| Formula | Symmetry | Method | Result |
|---|---|---|---|
| rock-salt VN | Fm-3m | SCAN | unit-cell volume (Z = 4) 68.46 Å³; volume per atom 8.557 Å³ |
| NdCu3Ru4O12 | Im-3 | r²SCAN | unit-cell volume (Z = 2) 414.4 Å³; volume per atom 10.36 Å³ |